Computed values

r2SCAN run on ordered In₁.₅Al₀.₅O₃ (space group P-6m2, No. 187) finished: volume of the conventional unit cell = 122.6 Å³, number of atoms in the cell = 10
r2SCAN run on Sn₂Ir₂La (space group I4/mmm, No. 139) finished: volume of the conventional unit cell (Z = 2) = 220.9 Å³
PBEsol run on Fe₂CuMn₃Ge₆ (space group C2/m, No. 12) finished: volume of the conventional unit cell (24 atoms) = 340.8 Å³
SG4 run on Na₆AsPS₈ (space group Pm, No. 6) finished: volume of the conventional unit cell = 423.5 Å³, number of formula units Z = 1
revPBE run on Pd₃P₂S₈ (space group P-3m1, No. 164) (remark: it relaxed far from the starting structure) finished: volume of the conventional unit cell (13 atoms) = 556.3 Å³
vdW-DF2 run on CaGeCl₄ (space group C2/m, No. 12) finished: volume of the conventional unit cell = 340.0 Å³, number of atoms in the cell = 12, volume per atom = 28.33 Å³
r2SCAN run on Ga₂NSb (space group P3m1, No. 156) finished: volume of the conventional unit cell = 76.35 Å³, number of atoms in the cell = 4
r²SCAN0 run on VBiO₄ (space group C2/m, No. 12) finished: volume of the conventional unit cell = 740.9 Å³, number of atoms in the cell = 48
PBE run on ordered HgS₀.₅Se₀.₅ (space group R-3m, No. 166) finished: volume of the conventional unit cell (hexagonal axes) = 276.8 Å³, number of atoms in the cell = 12
SCAN run on spinel CdCr2Se4 (space group Fd-3m) finished: volume of the conventional unit cell = 1251 Å³, number of atoms in the cell = 56
PBEsol run on Ti₂SnCa₃O₉ (space group Cmmm, No. 65) finished: volume of the conventional unit cell (30 atoms) = 357.9 Å³
vdW-DF-cx run on In2Al2P3Sb (space group Amm2) finished: volume of the conventional unit cell = 406.4 Å³, number of formula units Z = 2
MACE-MPA-0 (machine-learned potential) run on K6Si2O7 (space group P21/c) finished: volume of the conventional unit cell (30 atoms) = 532.8 Å³
r²SCAN+SOC run on Ga₃AlCu₄Zr₄ (space group P-43m, No. 215) finished: volume of the conventional unit cell = 212.7 Å³, number of formula units Z = 1
r²SCAN+U run on Ti₅O₈ (space group Cmcm, No. 63) finished: volume of the conventional unit cell (Z = 4) = 625.6 Å³, volume per atom = 12.03 Å³
r2SCAN run on W₂PbSrO₈ (space group I-4, No. 82) finished: volume of the conventional unit cell (Z = 2) = 356.9 Å³
PET-OMat-S (machine-learned potential) run on Al₇Pt (space group Fmmm, No. 69) finished: volume of the conventional unit cell = 504.9 Å³, number of atoms in the cell = 32
r²SCAN+rVV10 run on KAsF6 (space group R-3) finished: volume of the conventional unit cell (hexagonal axes) = 346.6 Å³, number of atoms in the cell = 24
LDA run on Ti₃Te (space group Pm-3m, No. 221) finished: volume of the conventional unit cell (Z = 1) = 66.37 Å³
r²SCAN+rVV10 run on MnTeBr (space group Pmmn, No. 59) finished: volume of the conventional unit cell = 160.4 Å³, number of atoms in the cell = 6, volume per atom = 26.74 Å³
HSE06 run on SrNb2O6 (space group C2/m) finished: volume of the conventional unit cell = 264.3 Å³, number of formula units Z = 2
rigid-ion Morse (force field) run on SnZnO₃ (space group R3c, No. 161) finished: volume of the conventional unit cell (hexagonal axes) = 330.9 Å³, number of atoms in the cell = 30
r²SCAN+U+rVV10 run on CsNpVCl6 (space group P312) finished: volume of the conventional unit cell = 306.3 Å³, number of atoms in the cell = 9
MACE-MPA-0 (machine-learned potential) run on Cu₅Nb (space group F-43m, No. 216) finished: volume of the conventional unit cell (24 atoms) = 315.3 Å³